DFT results

Formula & Symmetry & Functional & Result \\
\hline
rhombohedral La8As4P3S & R-3m & r²SCAN+rVV10 & average atomic basin volume of lanthanum from Bader analysis 22.7 Å³; average atomic basin volume of arsenic from Bader analysis 35.0 Å³; average atomic basin volume of phosphorus from Bader analysis 33.2 Å³; average atomic basin volume of sulfur from Bader analysis 30.5 Å³ \\
rhombohedral Hf2V3Pt & R-3m & PBEsol+DMFT & long-time d-shell moment in the paramagnet (maximum over sites) 0.246 μB; largest instantaneous d-shell magnetic moment 1.916 μB; mass enhancement m*/m 1.257 \\